Calculated properties

Task: estimate the rev-vdW-DF2 result for Al2NaAs2 (R-3m).
Answer: conventional cell volume (hexagonal axes, 15 atoms) 335.8 Å³

Task: estimate the DFT-PBEsol result for RuTi2Sr3O9 (P-3m1).
Answer: conventional cell volume (Z = 1) 177.1 Å³